r2SCAN run on CaFeC2 in Amm2 finished: highest magnetic moment on any atom = 2.30 μB, magnetic polarization J = 0.00 T, energy advantage of parallel spin alignment over the best alternative arrangement = -15 meV per magnetic atom
r²SCAN+rVV10 run on MnGeS3 in P63/mmc finished: highest magnetic moment on any atom = 3.10 μB, magnetic polarization J = 0.00 T, magnitude of the spin polarisation P at the Fermi energy = 0.00 %, energy advantage of parallel spin alignment over the best alternative arrangement = -74 meV per magnetic atom
r2SCAN run on Ba2 Cu1 Ta1 Te5 in Pm (remark: the magnetic order is undecided) finished: highest magnetic moment on any atom = 0.30 μB, magnetic polarization J = 0.00 T, magnitude of the spin polarisation P at the Fermi energy = 0.00 %, energy advantage of parallel spin alignment over the best alternative arrangement = -2 meV per magnetic atom
r2SCAN run on KBa8Pt4 in C2/m (remark: the magnetic order is undecided) finished: highest magnetic moment on any atom = 0.04 μB, magnetic polarization J = 0.01 T, magnitude of the spin polarisation P at the Fermi energy = 12 %
r2SCAN run on Al5 Fe2 Ge3 in R-3m finished: highest magnetic moment on any atom = 2.04 μB, magnetic polarization J = 0.32 T, magnitude of the spin polarisation P at the Fermi energy = 17 %, energy advantage of parallel spin alignment over the best alternative arrangement = 155 meV per magnetic atom
r²SCAN+U run on Fe3 In3 Mn1 O12 Rh1 in P63/mmc (remark: the magnetic order is undecided) finished: highest magnetic moment on any atom = 3.82 μB, magnetic polarization J = 0.00 T
r2SCAN run on Al2 Fe1 Rh1 in P4/mmm finished: highest magnetic moment on any atom = 2.20 μB, magnetic polarization J = 0.00 T, magnitude of the spin polarisation P at the Fermi energy = 0.00 %, energy advantage of parallel spin alignment over the best alternative arrangement = -46 meV per magnetic atom
r²SCAN+U+rVV10 run on Bi2 Ni2 O5 in P21/c finished: highest magnetic moment on any atom = 1.64 μB, magnetic polarization J = 0.00 T, energy advantage of parallel spin alignment over the best alternative arrangement = -56 meV per magnetic atom
r²SCAN+rVV10 run on Cr1 Se5 Ta1 in P21/m (remark: the magnetic order is undecided) finished: highest magnetic moment on any atom = 2.82 μB, magnetic polarization J = 0.22 T, magnitude of the spin polarisation P at the Fermi energy = 34 %, energy advantage of parallel spin alignment over the best alternative arrangement = 2 meV per magnetic atom
r2SCAN run on Co1 Hf2 P4 Sr1 in C2/m finished: highest magnetic moment on any atom = 1.35 μB, magnetic polarization J = 0.00 T, magnitude of the spin polarisation P at the Fermi energy = 0.00 %, energy advantage of parallel spin alignment over the best alternative arrangement = -48 meV per magnetic atom
r²SCAN+U run on Cu1 Fe1 O4 Sc1 in P2/m finished: highest magnetic moment on any atom = 3.79 μB, magnetic polarization J = 0.00 T, energy advantage of parallel spin alignment over the best alternative arrangement = -71 meV per magnetic atom
r2SCAN run on Al1 Cs8 O4 in I-42m (remark: the magnetic order is undecided) finished: highest magnetic moment on any atom = 0.01 μB, magnetic polarization J = 0.01 T, magnitude of the spin polarisation P at the Fermi energy = 3 %